{"compound": "Sb2O5", "space_group": "C2/c", "method": "PET-MAD (a learned potential that was trained on r2SCAN), at its own relaxed structure and not DFT's", "volume of the conventional unit cell [Å³]": 324.2, "number of formula units Z": 4}
{"compound": "Pb2GeCl6", "space_group": "P212121", "method": "r2SCAN+rVV10", "volume of the conventional unit cell (36 atoms) [Å³]": 924.1}
{"compound": "OsRb4O4", "space_group": "C2/m", "method": "MACE-MPA-0+D3(BJ) (machine-learned potential)", "volume of the conventional unit cell (Z = 2) [Å³]": 388.5}
{"compound": "VAgBeO4", "space_group": "I-4", "method": "HSE06", "volume of the conventional unit cell [Å³]": 183.9, "number of formula units Z": 2}
{"compound": "CdK2GeS4", "space_group": "I-4", "method": "r2SCAN+SOC", "volume of the conventional unit cell (16 atoms) [Å³]": 432.7}
{"compound": "BC8 silicon", "method": "PET-MAD-S 1.6 (machine-learned potential)", "volume of the conventional unit cell [Å³]": 293.7, "number of atoms in the cell": 16}
{"compound": "V4Be2C5", "space_group": "R-3m", "method": "r2SCAN", "volume of the conventional unit cell (hexagonal axes) [Å³]": 278.5, "number of formula units Z": 3}
{"compound": "PbTi4C2Se", "space_group": "P-6m2", "method": "PET-OMat-S (machine-learned potential)", "volume of the conventional unit cell [Å³]": 117.4, "number of formula units Z": 1}
{"compound": "Hf3Y3La", "space_group": "Amm2", "method": "PET-OMAD-S (machine-learned potential)", "volume of the conventional unit cell (28 atoms) [Å³]": 749.6}
{"compound": "GaIn6B3P4As6", "space_group": "C2", "method": "MACE-MPA-0 (machine-learned potential)", "volume of the conventional unit cell (Z = 2) [Å³]": 905.8}
{"compound": "CdNa2SiSe4", "space_group": "I-42m", "method": "PBEsol", "volume of the conventional unit cell (16 atoms) [Å³]": 371.0, "volume per atom [Å³]": 23.19}
{"compound": "SnRbTe2", "space_group": "I4/mcm", "method": "SevenNet-l3i5 (machine-learned potential)", "volume of the conventional unit cell (16 atoms) [Å³]": 604.6}